Simulation summary

We ran r²SCAN+rVV10 on AsTe5 (Cmmm, No. 65) and found that its density ρ is 6.55 g cm⁻³.
When BaSrCa2Te4 (P2/m, No. 10) is calculated with r²SCAN and r²SCAN+rVV10, the highest longitudinal-optic (LO) polar mode frequency is 212 cm^-1.
When the yttrium–phosphorus complex (Y_Hf–P_Si) in hafnon (HfSiO4) is calculated with HSE06 (remark: some electrons of P_Si–Y_Hf(-4) may be the host's own; P_Si–Y_Hf(-4) may not be converged), the magnetic moment (q = -4) is 0 μ_B.
When stannite Cu2ZnSiS4 (I-42m) (at 300 K) is calculated with r2SCAN, the percentage ratio of third-order to harmonic forces under classical thermal sampling is 20, the four-phonon share of heat-carrying phonon scattering in per cent is 13 and the wave-like tunneling share of κ_L in percent is 2.
When BaRh2Ga5 (Immm, No. 71) is calculated with r2SCAN (remark: metallic, and in good metals electrons carry most of the heat), the bulk/shear modulus ratio is 1.34, the longitudinal wave velocity is 3.52 km s⁻¹, the shear sound velocity is 2.15 km s⁻¹, the mean sound speed is 2.38 km s⁻¹, the Debye temperature (Θ_D) is 262 K and the minimal lattice thermal conductivity (k_min) is 0.60 W/(m·K).
We ran r²SCAN+U+rVV10 on RbBiCuCl6 (C2, No. 5) and found that its energy above the convex hull is 53 meV atom⁻¹, its density ρ is 3.44 g cm⁻³ and its spin-orbit-corrected formation energy per atom is -1.196 eV atom⁻¹.
We ran r2SCAN on LaAuAl (Imm2, No. 44) and found that its stiffness matrix element C44 is 35.1 GPa, its stiffness matrix element C55 is 46.0 GPa and its stiffness matrix element C66 is 27.4 GPa.
When an oxygen-site vacancy (V_O) in ZrMo2O8 (C2/m, No. 12) (site 4i at 0.16 0 0.28, in the growth that favours it most) is calculated with r²SCAN+rVV10 with HSE06 band edges (remark: further charges may be stable), the formation energy (charge +2, Fermi level at VBM) is -3.73 eV and the formation energy (charge +1, Fermi level at VBM) is -0.76 eV.
When wurtzite-derived BeSiN2 (at 300 K) is calculated with r2SCAN, the κ_L,a is 150 W/(m·K), the lattice thermal conductivity along the b axis is 140 W/(m·K) and the c-axis lattice thermal conductivity is 150 W/(m·K).
We ran r²SCAN+rVV10 on K8Sb2Se (Immm, No. 71) and found that its average K Bader charge is 0.72 e, its average Sb Bader charge is -2.08 e and its average Se Bader charge is -1.59 e.
When Hg3Cd2Se5 (R3m, No. 160) (on the lattice of Hg3Zn2Se5) is calculated with HSE06, the calculated energy band gap is 0.5 eV.
When FePdTeO6 (P42nm, No. 102) is calculated with PBEsol+U, the maximum TSM electromechanical coupling k² is 1.5 %, the highest e_31,f under substrate clamping is 0.65 C/m² and the maximum energy harvesting figure of merit is 2.3 GPa.
We ran PBEsol on a substitutional yttrium impurity at the scandium site (Y_Sc) (site 2 of 2) in ScInGaN3 (P3m1, No. 156) (1 in 6) and found that its substitution energy E_sub is 0.7 eV.
We ran r2SCAN on Lu3Fe2Si3 (Cmcm, No. 63) and found that its bulk modulus is 103 GPa.
We ran r2SCAN on AuAsO4 (C2/c, No. 15) (at 600 K) and found that its median group velocity of heat-carrying phonons along the direction of highest thermal conductivity is 2.0 km s⁻¹ and its median relaxation time τ of the heat carriers in the direction of maximum thermal conductivity is 11 ps.
We ran r²SCAN shifted to the HSE06 gap on CaScPu2O8 (Pmmn, No. 59) and found that its real part of the refractive index for E ∥ a at 589 nm is 2.31, its refractive index along the b axis at 589 nm is 2.08 and its refractive index along the c axis at 589 nm is 2.66.
When a R-3m Ba3As2O8(01-12)/Pnma MoO3(100) junction is calculated with r²SCAN+rVV10 with HSE06 band edges, the valence band step from MoO3 to Ba3As2O8 is 1.87 eV and the conduction band step from MoO3 to Ba3As2O8 is 4.93 eV.
When Sc4TiNi5 (P4/mmm, No. 123) is calculated with r2SCAN, the density ρ is 5.71 g cm⁻³, the energy relative to the most stable decomposition products is 21 meV atom⁻¹, the cohesion energy is 4.85 eV atom⁻¹ and the DOS at E_F is 0.78 per eV per atom.
We ran PET-OMAD-S (machine-learned potential) on In7GaAs4Bi4 (Pm) (+1% uniaxial strain along [010]) and found that its V/N is 32 Å³ per atom.
When CuSe (F-43m, No. 216) is calculated with r2SCAN, the stiffness matrix element C11 is 85.7 GPa, the stiffness matrix element C12 is 73.7 GPa and the stiffness matrix element C44 is 18.5 GPa.
We ran r²SCAN+U on K3Ni2O4 (P21/m) and found that its stiffness matrix element C44 is 22.5 GPa, its stiffness matrix element C55 is 27.8 GPa, its stiffness matrix element C66 is 13.0 GPa, its stiffness matrix element C15 is 2.5 GPa, its stiffness matrix element C25 is -5.6 GPa and its stiffness matrix element C35 is 16.3 GPa.
When MgHg2Se3 (Imm2, No. 44) is calculated with AMSET without the carriers' screening of phonons (r²SCAN's bands fitted to HSE06's, with spin-orbit coupling), the AMSET-calculated electron mobility μ_e at 900 K is 88 cm2/V·s, the maximum n-type power factor at 900 K (AMSET) is 3.5 μW/(cm K²), the AMSET-predicted Seebeck coefficient α at 900 K for 10¹⁹ cm⁻³ electron doping is -168 μV K⁻¹, the zT_max (n-type, 900 K, assumed κ_lat) is 0.26, the AMSET-calculated n-type mobility at 900 K along the axis with the second-highest mobility is 84 cm2/V·s and the polar optical phonon scattering rate of electrons in the pure crystal at 900 K is 156.2 per ps.
When ErAgUS4 (Imma) is calculated with HSE06 (remark: 4f levels left out), the calculated energy band gap is 2.0 eV.
When Ag9GaS6 (P1, No. 1) is calculated with r²SCAN + SOC (remark: The undoped crystal's own electrons and holes change the coefficient by 10 μV/K or more up to 10¹⁹ per cm³ at 600 K and up to 10²⁰ at 900 K, and the second set's often at heavier doping and lower temperature too. Those values, of which some even have their sign reversed, hang on the gap, and on giving electrons and holes the same relaxation time. r2SCAN usually makes a gap too narrow. HSE06 gives these bands a gap of 0.89 eV), the intrinsic thermopower along the most conductive direction at 300 K is -483 μV K⁻¹, the intrinsic thermopower along the most conductive direction at 600 K is -265 μV K⁻¹, the intrinsic thermopower along the most conductive direction at 900 K is -195 μV K⁻¹, the intrinsic Seebeck coefficient along the second most conductive axis at 300 K is -497 μV K⁻¹, the intrinsic Seebeck coefficient along the second most conductive axis at 600 K is -255 μV K⁻¹ and the intrinsic Seebeck coefficient along the second most conductive axis at 900 K is -183 μV K⁻¹.